PET-OMat-S (machine-learned potential) gives Au2In (space group P63/mmc) a unit cell volume of 118.7 Å³, a number of atoms in the cell of 6 and a volume per atom of 19.78 Å³.